Compound & Symmetry & Functional & Result \\
\hline
Mo2S2SeTe & Pm & MACE-MPA-0+D3(BJ) (machine-learned potential) & volume of the conventional unit cell (6 atoms) 120.5 Å³ \\
AgAlCdTe₃ & Cm & DFT (r2SCAN) & unit-cell volume (12 atoms) 387.1 Å³ \\